Simulation summary

r²SCAN + spin-orbit coupling run on rhombohedral CdRb4F6 (R-3c, rhombohedral) finished: spin splitting of the valence band = 0.00 meV, valence-band spin-splitting coefficient α = 0.00 eV Å, conduction-band spin splitting Δ_c = 0.00 meV, conduction-band spin-splitting constant α = 0.00 eV Å
r²SCAN + spin-orbit coupling run on trigonal Cd2CaCs3Br9 (P-3m1, trigonal) finished: spin splitting of the valence band = 0.00 meV, valence-band spin-splitting coefficient α = 0.00 eV Å, conduction-band spin splitting Δ_c = 0.00 meV, conduction-band spin-splitting constant α = 0.00 eV Å
r²SCAN + spin-orbit coupling run on cubic PbRb2Br6 (Fm-3m, cubic) finished: spin splitting of the valence band = 0.00 meV, valence-band spin-splitting coefficient α = 0.00 eV Å, conduction-band spin splitting Δ_c = 0.00 meV, conduction-band spin-splitting constant α = 0.00 eV Å
r²SCAN + spin-orbit coupling run on orthorhombic C15H14N2 (Fdd2, orthorhombic) finished: spin splitting of the valence band = 0.00 meV, conduction-band spin splitting Δ_c = 0.00 meV
r²SCAN + spin-orbit coupling run on monoclinic La4N2TeSe2 (C2/m, monoclinic) finished: spin splitting of the valence band = 0.00 meV, valence-band spin-splitting coefficient α = 0.00 eV Å, conduction-band spin splitting Δ_c = 0.00 meV, conduction-band spin-splitting constant α = 0.00 eV Å
r²SCAN + spin-orbit coupling run on triclinic (C6H6O2)(C10H2N4) (P-1, triclinic) finished: spin splitting of the valence band = 0.00 meV, valence-band spin-splitting coefficient α = 0.00 eV Å, conduction-band spin splitting Δ_c = 0.00 meV, conduction-band spin-splitting constant α = 0.00 eV Å
r²SCAN + spin-orbit coupling run on orthorhombic potassium metatitanate (K2TiO3) (Cmcm, orthorhombic) finished: spin splitting of the valence band = 0.00 meV, valence-band spin-splitting coefficient α = 0.00 eV Å, conduction-band spin splitting Δ_c = 0.00 meV, conduction-band spin-splitting constant α = 0.00 eV Å
r²SCAN + spin-orbit coupling run on tetragonal PbCs2BrCl3 (I4mm, tetragonal) finished: spin splitting of the valence band = 0.00 meV, valence-band spin-splitting coefficient α = 0.10 eV Å, conduction-band spin splitting Δ_c = 0.00 meV, conduction-band spin-splitting constant α = 0.14 eV Å
r²SCAN + spin-orbit coupling run on α-FASnI3 (Amm2, orthorhombic) finished: spin splitting of the valence band = 53 meV, valence-band spin-splitting coefficient α = 1.4 eV Å, conduction-band split-off energy = 0.43 eV, conduction-band spin splitting Δ_c = 110 meV, conduction-band spin-splitting constant α = 2.3 eV Å
r²SCAN + spin-orbit coupling run on monoclinic C5HBrClN3S (P21/c, monoclinic) finished: spin splitting of the valence band = 0.00 meV, valence-band spin-splitting coefficient α = 0.00 eV Å, conduction-band spin splitting Δ_c = 0.00 meV, conduction-band spin-splitting constant α = 0.00 eV Å
r²SCAN + spin-orbit coupling run on cubic KTO (KTaO3) (Pm-3m, cubic) finished: spin splitting of the valence band = 0.00 meV, valence-band spin-splitting coefficient α = 0.00 eV Å, conduction-band split-off energy = 0.44 eV, conduction-band spin splitting Δ_c = 0.00 meV, conduction-band spin-splitting constant α = 0.00 eV Å
r²SCAN + spin-orbit coupling run on orthorhombic lead(II) sulfite (PbSO3) (Pnma, orthorhombic) finished: spin splitting of the valence band = 0.00 meV, valence-band spin-splitting coefficient α = 0.00 eV Å, conduction-band spin splitting Δ_c = 0.00 meV, conduction-band spin-splitting constant α = 0.00 eV Å
r²SCAN + spin-orbit coupling run on tetragonal Sn5Ni5Nb4 (I-4, tetragonal) finished: spin splitting of the valence band = 7 meV, valence-band spin-splitting coefficient α = 0.10 eV Å, conduction-band spin splitting Δ_c = 4 meV, conduction-band spin-splitting constant α = 0.15 eV Å
r²SCAN + spin-orbit coupling run on SrZr4(PO4)6 (R-3) finished: spin splitting of the valence band = 0.00 meV, valence-band spin-splitting coefficient α = 0.00 eV Å, conduction-band spin splitting Δ_c = 0.00 meV, conduction-band spin-splitting constant α = 0.00 eV Å
r²SCAN + spin-orbit coupling run on tetragonal CaSiP2 (P41212, tetragonal) finished: spin splitting of the valence band = 0.00 meV, conduction-band spin splitting Δ_c = 0.00 meV
r²SCAN + spin-orbit coupling run on monoclinic K3VO8C (Cm, monoclinic) finished: spin splitting of the valence band = 0.00 meV, conduction-band spin splitting Δ_c = 0.00 meV